Calculated properties

La2YMg (Pmmm) by r2SCAN+SOC → unit cell volume 133.2 Å³, number of atoms in the cell 4
Cd<sub>3</sub>S<sub>2</sub>Te (I-4m2) by LDA → unit cell volume (12 atoms) 317.7 Å³